Calculated properties

Task: estimate the DFT (r2SCAN) result for tetragonal WPt2Ag in P4/mmm.
Answer: formation energy relative to the convex hull 48 meV per atom, cohesive energy 5.76 eV per atom, D(EF) 0.42 per eV per atom, bare electronic specific heat coefficient γ 3.96 mJ/(mol K²), density ρ 17.96 g/cm^3 and ΔHf (incl. SOC) -0.192 eV per atom